Calculated properties

Nd2S3 (space group Pnma) by DFT (r2SCAN) (remark: 4f moments left out) -> total magnetic moment 0.00 μB per formula unit